Computed values

[GGA-PBE] Mn4FeC2 (P1): unit cell volume = 128.0 Å³, number of atoms in the cell = 14